Computed values

CuNiSi(0001) surface in P6_3/mmc by PET-MAD, on a structure that it relaxed and DFT didn't => C adsorption energy from a machine-learned potential (structure relaxed with the same potential) 3.16 eV, O adsorption energy from a machine-learned potential (structure relaxed with the same potential) -0.13 eV, MLIP adsorption energy difference (C minus O) at MLIP-optimized geometries 3.29 eV
Au2PdSm(001) surface in Pmmn by learned potential, on a structure that it relaxed and DFT didn't => C adsorption energy from a machine-learned potential (structure relaxed with the same potential) 4.52 eV, CH3 adsorption energy from relaxation with a machine-learned potential 1.13 eV, MLP-predicted Ead of C minus that of CH3 on the MLP-relaxed structure 3.39 eV
CMo2N2Sc(0001) surface in P6_3/mmc by PET-MAD, on a structure that it relaxed and DFT didn't => C adsorption energy from a machine-learned potential (structure relaxed with the same potential) 3.26 eV